Simulation summary

When TiSe2(0001) deposited on CuSbS2(001) is calculated with r2SCAN+rVV10, the shortest nearest-neighbor distance across the interface is 3.27 Å and the potential step due to the interface dipole is 1.18 eV.
When Pm-3m HoRh(100) on R3m GeTe(11-20) is calculated with r2SCAN+rVV10, the shortest nearest-neighbor distance across the interface is 2.38 Å and the potential step due to the interface dipole is -0.372 eV.